Crystal, Symmetry, Functional, Remark, Result
GeMgS2, P4/mmm, PBEsol, -, unit cell volume (Z = 1) 72.98 Å³
ilmenite LiNbO3, -, PBEsol, -, conventional cell volume (hexagonal axes) 330.6 Å³; number of formula units Z 6
MoN2Ti, Pnma, r2SCAN, -, conventional cell volume 158.6 Å³; number of formula units Z 4
Cu3O8P2, P-1, PBEsol, not the ground state, unit cell volume (Z = 1) 142.8 Å³; volume per atom 10.99 Å³
Pd6SbTe2, I4mm, r2SCAN+rVV10, -, unit cell volume (Z = 2) 339.0 Å³
Br4CsF4KRb2, Amm2, SevenNet-0 (machine-learned potential), -, unit cell volume 699.3 Å³; number of formula units Z 2
Zr36Ni11PbN12, Pmm2, r2SCAN, -, volume of the conventional unit cell (Z = 1) 983.4 Å³
Ca2Cu2Ga, Immm, r2SCAN, -, cell volume V 204.5 Å³; number of formula units Z 2
Ca7Ga4Zn4, Imm2, r2SCAN+rVV10, -, unit cell volume (Z = 2) 739.2 Å³; volume per atom 24.64 Å³
high-temperature tetragonal CuLa2O4, -, r2SCAN, -, unit cell volume (Z = 2) 188.7 Å³
TaWMoC3, R3, PET-OMAD-S (machine-learned potential), -, "cell volume V (hexagonal axes, Z = 3) 190.3 Å³"
IrLiMg, P63/mmc, PBEsol, -, volume of the conventional unit cell (Z = 2) 85.26 Å³
BrCo2Na5S4, I4mm, r2SCAN, -, volume of the conventional unit cell 512.9 Å³; number of atoms in the cell 24; volume per atom 21.37 Å³
ordered MgGe0.5Sn0.5, I4/mmm, LDA, -, conventional cell volume 164.4 Å³; number of atoms in the cell 8
La2PdPt, Amm2, r2SCAN, -, unit-cell volume (8 atoms) 203.4 Å³
cubic Laves phase Co2Nb, -, PBE, -, volume of the unit cell (24 atoms) 303.2 Å³